Computed values

| Formula | Space group | Theory | Result |
|---|---|---|---|
| Ag2CdSiS4 | I-42m | r2SCAN+D3(BJ)-ATM+SOC | unit cell volume (Z = 2) 351.6 Å³; volume per atom 21.97 Å³ |
| Y3Pd2Si3 | Cmcm | DFT (r2SCAN) | cell volume V 628.5 Å³; number of atoms in the cell 32; volume per atom 19.64 Å³ |
| GdGaAl3 | I4mm | hybrid DFT (HSE06) | conventional cell volume 196.6 Å³; number of formula units Z 2; volume per atom 19.66 Å³ |
| Ba2Zn2BiSbF2 | P4mm | DFT (r2SCAN) | unit-cell volume (8 atoms) 197.2 Å³ |
| RuPtCuAl | F-43m | DFT (PBEsol) | unit cell volume (16 atoms) 218.8 Å³; volume per atom 13.68 Å³ |
| NpRh8 | I4/mmm | DFT (r2SCAN) | volume of the unit cell (Z = 2) 265.0 Å³ |
| Mg2CdGa | I4/mcm | DFT (r2SCAN) | volume of the unit cell (Z = 8) 657.0 Å³ |
| CdAl4P4Se | R3m | r2SCAN+D4 | unit cell volume (hexagonal axes, 30 atoms) 649.0 Å³ |
| SrCeO3 | P3m1 | DFT (PBE) | unit-cell volume 78.57 Å³; number of atoms in the cell 5; volume per atom 15.71 Å³ |
| Sc2V2O7 | Fd-3m | r2SCAN+U | unit cell volume (Z = 8) 910.8 Å³ |
| Al2PAs | Cm | DFT (PBEsol) | conventional cell volume (24 atoms) 519.8 Å³ |
| ZrMoN2 | P-3m1 | DFT (LDA) | unit-cell volume 42.88 Å³; number of formula units Z 1; volume per atom 10.72 Å³ |